Simulation summary

Calculations on MnRh4AuGa2 (P4/mmm) with r2SCAN meta-GGA yield a theoretical electronic band gap of 0.00 eV.
With r²SCAN+rVV10, we obtain for KSrInTe3 (Cmcm) an average atomic basin volume of potassium from Bader analysis of 23.4 Å³, an average atomic basin volume of strontium from Bader analysis of 20.4 Å³, an average atomic basin volume of indium from Bader analysis of 23.8 Å³ and an average atomic basin volume of tellurium from Bader analysis of 52.6 Å³.
With BLYP, we obtain for Cu8Al (C2/m) (remark: doubtful: it includes the strain energy of another functional's geometry) an enthalpy of formation of -0.06 eV/atom.
With r²SCAN+rVV10, we obtain for amorphous Zn57In29Ga14 oxide (remark: a learned potential made the glass) a dielectric constant (electronic part) of 4.31 and a static dielectric constant ε0 of 15.4.
With PET-OMat-S (machine-learned potential), we obtain for FeCu4In (F-43m) (remark: not the ground state) a lowest zone-centre optic mode frequency (negative when imaginary) of 40.63 cm⁻¹.
Calculations on Mg6Sb2PN (Fm-3m) with r2SCAN meta-GGA yield a density-of-states mass of conduction electrons of 0.53 mₑ, an effective density of states in the conduction band at 300 K of 9.7e+18 cm^-3, a splitting between the lowest and second-lowest conduction bands of 0.00 eV, an effective mass of a hole (m*h) of 0.44 mₑ, a mh* (DOS) of 1.1 mₑ and a 300 K effective density of valence-band states NV of 3e+19 cm^-3.
With EAM (force field), we obtain for Au8Ag3 (C2/m) a GH of 31.96 GPa, a Young's modulus E in the Hill approximation of 89.70 GPa, a Poisson's ratio (Hill) of 0.403, a polycrystalline longitudinal sound velocity of 3.397 km/s, a vt (polycrystal) of 1.368 km/s and a ΘD (elastic) of 180.2 K.
With r2SCAN meta-GGA, we obtain for Sr3Ga3SbSi2O14 (P321) a Ga NQCC (absolute value) of 27.2 MHz, a highest Ga NQR frequency of 13.6 MHz, a main component Vzz of the EFG tensor at Sb of -3.71 ×10²¹ V/m², an EFG asymmetry parameter η at the Sb site of 0.00, a Sb NQCC (absolute value) of 48.8 MHz and a highest Sb NQR frequency of 14.6 MHz.